compound, space group, theory, remark, result
α-FeSO4, Cmcm, r2SCAN+U and HSE06, -, ε_inf 2.84; ionic contribution to the dielectric constant 4.38; optical refractive index 1.69; birefringence magnitude 0.016; normal-incidence reflectivity from ε∞ 0.065; electronic polarizability 6.34 Å³ per formula unit
monoclinic PtCuSr3O6, C2/c, DFT-HSE06, -, ε_inf 4.19; optical refractive index 2.05; birefringence magnitude 0.205; normal-incidence reflectivity from ε∞ 0.118; electronic polarizability 18.7 Å³ per formula unit
cubic caesium hexafluoromanganate(IV) (Cs2MnF6), Fm-3m, DFT-HSE06, -, ε_inf 2.16; optical refractive index 1.47; birefringence magnitude 0.000; normal-incidence reflectivity from ε∞ 0.036; electronic polarizability 11.9 Å³ per formula unit
monoclinic Mn3Y2Sb3O14, C2/m, r2SCAN+U and HSE06, has imaginary modes, ε_inf 4.03; optical refractive index 2.01; birefringence magnitude 0.061; normal-incidence reflectivity from ε∞ 0.112; electronic polarizability 31.7 Å³ per formula unit; max. polar LO freq. 787 1/cm
Al2MoO6, P42/mnm, DFT-HSE06, -, ε_inf 4.82; optical refractive index 2.20; birefringence magnitude 0.129; normal-incidence reflectivity from ε∞ 0.140; electronic polarizability 11.5 Å³ per formula unit
Zn2Fe(PO4)2, P-1, r2SCAN+U and HSE06, -, ε_inf 2.79; ionic contribution to the dielectric constant 4.92; optical refractive index 1.67; birefringence magnitude 0.011; normal-incidence reflectivity from ε∞ 0.063; electronic polarizability 14.0 Å³ per formula unit
orthorhombic BiSrO2I, Cmcm, DFT-HSE06, -, ε_inf 4.34; optical refractive index 2.08; birefringence magnitude 0.140; normal-incidence reflectivity from ε∞ 0.124; electronic polarizability 14.7 Å³ per formula unit
beta-copper(II) diphosphate, C2/m, r2SCAN and HSE06, -, ε_inf 3.10; ionic contribution to the dielectric constant 5.00; optical refractive index 1.76; birefringence magnitude 0.153; normal-incidence reflectivity from ε∞ 0.076; electronic polarizability 11.9 Å³ per formula unit
tetragonal HgCuAgSiS4, I-4, DFT-r2SCAN, -, ε_inf 8.02; ionic contribution to the dielectric constant 5.78; optical refractive index 2.83; birefringence magnitude 0.185; normal-incidence reflectivity from ε∞ 0.229; electronic polarizability 27.7 Å³ per formula unit
orthorhombic Sr2Si, Pnma, HSEsol, -, ε_inf 12.30; lowest optical phonon frequency ω_opt(Γ) 63 1/cm; max. Gamma-point phonon frequency (incl. LO/TO splitting) 257 1/cm
Bi2O2(SO4), C2/c, DFT-HSE06, -, ε_inf 4.61; optical refractive index 2.15; birefringence magnitude 0.120; normal-incidence reflectivity from ε∞ 0.133; electronic polarizability 15.4 Å³ per formula unit
trigonal ZrBaTeO6, P-31c, DFT-r2SCAN, -, ε_inf 3.38; ionic contribution to the dielectric constant 8.16; optical refractive index 1.84; birefringence magnitude 0.192; normal-incidence reflectivity from ε∞ 0.087; electronic polarizability 15.4 Å³ per formula unit